At the r²SCAN level, Cs2Rb3NpO6 (C2/m) shows a splitting of the top two valence bands of 0.00 eV.
According to r²SCAN+rVV10, K2Th2S5 (Cmce) has a splitting of the top two valence bands of 0.00 eV.
According to r²SCAN+rVV10, InGaTe3 (P21/c) has a splitting of the top two valence bands of 0.00 eV.
At the r²SCAN level, N2H9InP2O8 (Fdd2) shows a splitting of the top two valence bands of 0.00 eV.
According to r²SCAN+rVV10, C9H12N2O5 (P21) has a splitting of the top two valence bands of 0.07 eV.
At the r²SCAN+rVV10 level, C13H6O4S5 (Cm) shows a splitting of the top two valence bands of 0.28 eV.
According to r²SCAN, AuScSnS3 (Pnma) has a splitting of the top two valence bands of 0.02 eV.
According to r²SCAN, Sr(BF4)Br (Pmn21) has a splitting of the top two valence bands of 0.00 eV.
At the r²SCAN+rVV10 level, C16H8Cl2Cu2N4O2 (P-1) shows a splitting of the top two valence bands of 0.06 eV.
At the r²SCAN level, RbNaRe2O8 (C2/m) shows a splitting of the top two valence bands of 0.00 eV.
According to r²SCAN+rVV10, Sr2MgAs2 (Cmc21) has a splitting of the top two valence bands of 0.07 eV.
According to r²SCAN+rVV10, Pr3Au3Bi4 (I-43d) has a splitting of the top two valence bands of 0.00 eV.
According to r²SCAN+rVV10, Tl2PmYSe4 (P2/m) has a splitting of the top two valence bands of 0.92 eV.
At the r²SCAN level, BaGe2O2N2 (Pbcn) shows a splitting of the top two valence bands of 0.00 eV.
According to r²SCAN+rVV10, LiY4BiS8 (R3m) has a splitting of the top two valence bands of 0.61 eV.
According to r²SCAN, CeAg2Sc2S6 (C2/m) has a splitting of the top two valence bands of 0.47 eV.
According to r²SCAN+rVV10, Cs2CdSnTe4 (I-42m) has a splitting of the top two valence bands of 0.00 eV.
At the r²SCAN+rVV10 level, LiGeSbF6 (P3) shows a splitting of the top two valence bands of 0.99 eV.
At the r²SCAN level, Na3Ho3SnS8 (R-3m) shows a splitting of the top two valence bands of 0.00 eV.
According to r²SCAN, AgW3O9F (Cc) has a splitting of the top two valence bands of 0.00 eV.
At the r²SCAN level, Li4BaAs2 (R-3m) shows a splitting of the top two valence bands of 0.00 eV.
At the r²SCAN+rVV10 level, Rb3CeDy3Se8 (R-3m) shows a splitting of the top two valence bands of 0.00 eV.
According to r²SCAN+rVV10, C14H13N3 (P-1) has a splitting of the top two valence bands of 0.03 eV.
According to r²SCAN, KLiAgPS4 (I-4) has a splitting of the top two valence bands of 0.67 eV.